At the r²SCAN+rVV10 level, I4/mmm In(001) on Fm-3m MgO(100) (remark: this method failed a lab check: work of separation) shows an interfacial work of separation of 0.415 J/m^2.

According to r²SCAN+rVV10, Ba₂TeS in No. 166 (remark: without LO-TO splitting) has a top zone-centre optical mode of 175 cm^-1.

At the r2SCAN meta-GGA level, Ba₂Al₇Ge in No. 115 (remark: metallic, and in good metals electrons carry most of the heat) shows a κel at 300 K from the Wiedemann–Franz relation of 30 W m-1 K-1, a bulk-to-shear modulus ratio of 1.48, a speed of sound (longitudinal) of 5.25 km/s, a shear-wave speed cs of 3.13 km/s, an average sound velocity of 3.46 km/s, a Debye temperature (ΘD) of 359 K and a κL,min of 0.78 W m-1 K-1.

At the HSE06 hybrid DFT level, SrCrO4 in P21/c shows an optical permittivity ε_opt of 3.25, an index of refraction of 1.80, an optical birefringence of 0.071, a below-bandgap Fresnel reflectance of 0.082 and an electronic polarizability volume of 8.79 Å³ per formula unit. Measurements on it find a refractive index of 2.01.